Formula	Symmetry	Method	Percent change in lattice parameter a per 1% change in volume	Relative change in cell parameter c (%) for a relative volume change of 1%
ordered Hg0.25Cd0.75Te	I-42m	r2SCAN+rVV10	0.34	0.33
CrP2Se6	R3	r2SCAN+rVV10	0.17	0.67